Calculated properties

r2SCAN meta-GGA run on CsNbWO6 in Cc finished: hydrostatic piezoelectric coefficient dh = 23.0 pC/N, maximum shear piezoelectric coefficient = 104.6 pC/N, maximum thickness-shear mode (TSM) coupling k² = 44.0 %
r2SCAN meta-GGA run on Ca2Cu2Sn in C2/c finished: color coordinate L* = 81, CIELAB red-green coordinate a* = 0.00, b* value = 6, chroma (C*ab) = 6